Calculated properties

## Cs₂AgRhCl₆ in No. 225
WC results
calculated electronic band gap: 0.4 eV

## LiAc₃Ru₂O₉ in No. 164
DFT-HSE06 results
calculated electronic band gap: 0.6 eV

## hexagonal Sb2Te in P-3m1, +1.5% biaxial strain in the (10-10) plane, other dimensions held
OFR2 results
calculated electronic band gap: 0.0 eV

## BeHgZn₂Se₄ in No. 160, ε_[0001] = +3%, uniaxial
HSEsol results
calculated electronic band gap: 1.0 eV

## Al3GaTeSe2S in Pm
HSE06+D3(BJ) results
calculated electronic band gap: 1.6 eV

## Rb3OsH7 in Fmm2
DFT-HSE06 results
calculated electronic band gap: 3.9 eV

## Cu3Al2Se6 in I-42d
DFT-HSE06 results
calculated electronic band gap: 0.0 eV

## CaPt₂Au₃ in No. 191
DFT-r2SCAN results
calculated electronic band gap: 0.0 eV

## GaBiTe₂ in No. 166
rSCAN results
calculated electronic band gap: 0.3 eV

## NaLaI4 in P2/m
DFT-HSE06 results
calculated electronic band gap: 3.3 eV

## Tl₄CdI₆ in No. 128, structure relaxed with r2SCAN+rVV10
DFT-HSE06 results
calculated electronic band gap: 2.6 eV
experiment: band gap = 2.8 eV

## CuSiPS in No. 160
DFT-PBEsol results
remark: doubtful: the gap is so narrow that the bands may be crossed or inverted
calculated electronic band gap: 0.1 eV